First-principles data

Y2CrZnC (space group P4/mmm) by r2SCAN -> states at the Fermi level 0.31 per eV per atom
Ag$_{2}$SbTeS$_{4}$ (space group C2/c) by r2SCAN -> states at the Fermi level 0.37 per eV per atom
La$_{3}$Mg$_{7}$Ir$_{4}$ (space group C2/m) by r2SCAN -> states at the Fermi level 0.39 per eV per atom
Sr3Ni2Sn4 (space group C2/m) by r2SCAN -> states at the Fermi level 0.54 per eV per atom
Ba$_{9}$In$_{4}$N (space group I4/m) by r2SCAN -> states at the Fermi level 0.77 per eV per atom
VMn3Co4 (space group I4/mmm) by r2SCAN -> states at the Fermi level 0.20 per eV per atom
In$_{7}$Ga$_{2}$Sn$_{2}$ (space group C2/m) by r2SCAN -> states at the Fermi level 0.41 per eV per atom
YSc$_{2}$Cu$_{9}$ (space group R-3m) by r2SCAN -> states at the Fermi level 0.64 per eV per atom